Computed values

Crystal & Space group & Case & measured & Method & Remark & Result \\
\hline
TiHfO & P2/c, no. 13 & 2/2 SL & - & PBEsol & - & volume 13.5 Å³ per atom \\
ZrNBr & R-3m & interstitial H, in the growth that favours it most & - & r2SCAN+rVV10 with HSE06 band edges & - & formation energy (E$_F$ = E$_g$/2) 1.00 eV \\
SrLaCl5 & C2/c & - & - & r2SCAN & - & volumetric mass density 3.63 g cm⁻³; energy above the lowest-energy combination of other phases 46 meV/atom; cohesive energy per atom 4.52 eV/atom \\
PbSnS2 & P-3m1 & (10-10) surface, 11.9 Å film & - & HSE06 & - & CBM depth below vacuum 3.77 eV \\
Mo$_3$VSe$_8$ & P-6m2, no. 187 & - & - & r2SCAN+rVV10 & - & average Bader volume of V 9.8 Å³; average Bader volume of Mo 13.9 Å³; average Bader volume of Se 24.6 Å³ \\
AlSc$_2$YO & P4/mmm, no. 123 & - & - & r2SCAN & - & DOS at the Fermi level 0.74 per eV per atom \\
IrY$_6$Se$_3$S$_2$ & C2/m, no. 12 & 193Ir Mössbauer spectrum & - & r2SCAN & - & iridium isomer shift referenced to metallic iridium 3.33 mm/s \\
ordered Cd$_{0.25}$Zn$_{0.75}$O & Pmn2$_1$, no. 31 & point defect Tb$_{\mathrm{Cd}}$ & - & HSE06 & further charges may be stable; 4f levels left out & (+/0) charge transition level above the VBM 1.96 eV; (+/0) charge transition level below the CBM 0.02 eV \\
pre-perovskite TiPbO$_3$ & - & - & TiPbO3 (tetragonal perovskite, P4mm): static permittivity = 200 (298 K) & r2SCANh & - & low-frequency dielectric constant 47.8 \\
AgPt$_5$Fe$_4$ & P4/mmm, no. 123 & - & - & r2SCAN & - & real part of the dielectric constant at a wavelength of 633 nm -0.79; ε$_2$ at 633 nm 26 \\
InScAg$_2$O$_4$ & P-3m1, no. 164 & point defect Sn$_{\mathrm{In}}$ & - & r2SCAN with HSE06 band edges & - & (+/0) charge transition level above the VBM 2.13 eV; (+/0) charge transition level below the CBM 0.05 eV \\
SnTiO$_3$ & P2$_1$/m, no. 11 & - & - & r2SCAN and r2SCAN+rVV10 & - & low-frequency dielectric constant 24.6 \\
Ag$_2$GeTeS$_2$ & Cc, no. 9 & - & - & r2SCAN & - & magnetic moment 0.00 μB per atom \\
Cu$_2$La$_4$O & I4/mmm, no. 139 & - & - & r2SCAN & - & G-modulus 22.5 GPa; Young's modulus (Y) 60.3 GPa; transverse contraction ratio 0.34; volumetric mass density 6.49 g cm⁻³; bulk modulus of elasticity 63.0 GPa; A$_U$ 0.33 \\
BiSAt & P21/m & +4.5% uniaxial strain along [100], other dimensions held & - & r2SCAN+rVV10 & - & calculated band-gap energy 1.67 eV \\
YIn3AlN5 & Imm2 & - & - & PBEsol & without LO-TO splitting & top zone-centre optical mode 633 cm⁻¹ \\